Q: What does HSE06 give for Zn3Be2Te5 (C2)?
A: The net moment is 0.00 μB/formula unit.

Q: What does r²SCAN give for Ge2K2O6Zn (C222_1)?
A: The net moment is 0.00 μB/formula unit.

Q: What does HSE06 give for Ca2ZrTiGe2O10 (P-1)?
A: The net moment is 0.00 μB/formula unit.

Q: What does r²SCAN+U give for Bi2O5Th (C2/m)?
A: The net moment is 0.00 μB/formula unit.

Q: What does r²SCAN+rVV10 give for CrF8Mn2Sr (Cmmm) (remark: not the ground state)?
A: The net moment is 14.00 μB/formula unit.

Q: What does r²SCAN+rVV10 give for Na2NpSrTe4 (P2/m)?
A: The net moment is 0.00 μB/formula unit.

Q: What does r²SCAN give for Nb5Ga (Cmmm)?
A: The net moment is 0.00 μB/formula unit.

Task: estimate the r²SCAN result for FeMn4Sb5 (C2/m).
Answer: net moment 17.17 μB/formula unit